Simulation summary

According to HSE06+D3, InGe₂Se in P3m1 has a volume of the conventional unit cell (Z = 2) of 201.4 Å³.

At the r2SCAN level, Nb₃Au₂ in I4/mmm shows a conventional cell volume of 176.9 Å³ and a number of formula units Z of 2.

At the HSE06 level, Ag₂MnSnBr₆ in R-3 shows a cell volume (hexagonal axes, 30 atoms) of 880.1 Å³.

According to rev-vdW-DF2, Pb₂SSe in Amm2 has a unit cell volume of 219.0 Å³, a number of formula units Z of 2 and a volume per atom of 27.37 Å³.

According to PBE, PrN (praseodymium(III) nitride) in Fm-3m has a conventional cell volume (Z = 4) of 130.3 Å³.

At the r2SCAN level, Li₂MgNi₃O₈ in R-3m shows a conventional cell volume (hexagonal axes, Z = 3) of 394.4 Å³.

According to r2SCAN, Y11Mg9Ni4 in Cmmm has a cell volume (Z = 2) of 1176 Å³.

At the WC level, NaS2F2 in C2/m shows a volume of the unit cell of 160.2 Å³ and a number of formula units Z of 2.

According to r2SCAN, CsSb₂F₇ in C2/c has a unit-cell volume (Z = 4) of 752.8 Å³.

At the PBEsol level, AuSbAsBr in R3m shows a conventional cell volume (hexagonal axes) of 293.7 Å³ and a number of atoms in the cell of 12.

According to rev-vdW-DF2, CaGa₂As₂ in R-3m has a cell volume V (hexagonal axes, 15 atoms) of 347.2 Å³ and a volume per atom of 23.15 Å³.

According to PBEsol, Mn₂FePd₃ in Cmmm has a unit cell volume (Z = 2) of 166.7 Å³.